Calculated properties

| crystal | space group | theory | valence-band separation E$_{v1}$ − E$_{v2}$ [eV] |
|---|---|---|---|
| C$_6$H$_6$N$_4$Ni | Pbcn | r2SCAN+rVV10 | 0.00 |
| BeCaN$_3$Nb | P2$_1$/m | r2SCAN | 0.03 |
| half-Heusler PdSbSc | - | r2SCAN | 0.00 |
| CsKMg$_2$P$_2$ | P4mm | r2SCAN+rVV10 | 0.00 |
| AgCuIn$_2$Te$_4$ | I$\bar{4}$ | r2SCAN+rVV10 | 0.00 |
| H$_8$La$_2$Ra | Immm | r2SCAN | 0.68 |
| CdGa$_2$SSe$_3$ | P1 | r2SCAN+rVV10 | 0.00 |
| PRbSe$_3$ | P3$_1$21 | r2SCAN+rVV10 | 0.00 |
| Ca$_5$Ge$_2$N$_6$ | C2/m | r2SCAN | 0.03 |
| AgAu$_2$RbS$_2$ | C2/m | r2SCAN+rVV10 | 0.53 |
| La5O4(TeO3)2Br3 | C2/m | r2SCAN | 0.00 |
| NaSbCl2F4 | P42/m | r2SCAN | 0.00 |
| strontium metaborate | P2$_1$/c | r2SCAN | 0.00 |
| AlO$_8$Si$_3$Tl | P$\bar{1}$ | r2SCAN | 0.00 |
| C12H12Cl2N2O3 | P-1 | r2SCAN+rVV10 | 0.18 |
| BiK$_4$La$_3$O$_8$ | R$\bar{3}$m | r2SCAN | 0.71 |
| CaMg$_7$O$_{24}$Si$_8$ | P1 | r2SCAN | 0.05 |
| NaLiB2N2H10 | P-1 | r2SCAN | 0.00 |
| RbK2YF6 | P21/c | r2SCAN | 0.00 |
| N$_3$Pm$_2$Pr | P$\bar{3}$m1 | r2SCAN | 0.00 |
| sodium iodate | P6$_3$ | r2SCAN | 0.03 |
| sodium tetrasulfide | I$\bar{4}$2d | r2SCAN | 0.00 |
| MoS$_4$Se$_4$W$_3$ | P$\bar{6}$m2 | r2SCAN+rVV10 | 0.06 |